Calculated properties

formula  symmetry  functional  log moment slope with log volume  hydrostatic bulk modulus [GPa]
LaCoPN  P4/nmm  r2SCAN meta-GGA  2.97  162